* orthorhombic CuNiPdO4 (Imma, No. 74): r²SCANh calculated direct band gap 0.90 eV, density 6.55 g/cm3, energy relative to competing phases 33 meV/atom
* chalcopyrite CdGeP2, n-type carriers: r²SCAN + spin-orbit coupling maximum PF/τ at 300 K 20 ×10¹⁰ W/(m K² s), maximum PF/τ at 600 K 60 ×10¹⁰ W/(m K² s), maximum PF/τ at 900 K 95 ×10¹⁰ W/(m K² s)
* tetragonal La2InGe (P4/mmm, No. 123): PET-MAD-S 1.6 (machine-learned potential) Voigt–Reuss–Hill shear modulus 15.64 GPa, VRH-averaged elastic modulus E 43.00 GPa, elastic constant C11 78.12 GPa, elastic constant C12 61.17 GPa, elastic constant C13 43.59 GPa, elastic constant C33 69.26 GPa
* tetragonal AgIn2SbTe2 (I-4m2, No. 119): r²SCAN+rVV10 electron DOS effective mass 0.028 m_0, electron effective density of states (Nc) at 300 K 1.1e+17 cm^-3, energy distance from the lowest conduction band to the next 1.52 eV, hole mass 0.40 m_0, mh* (DOS) 0.92 m_0, effective density of states at the valence band edge at 300 K 2.2e+19 cm^-3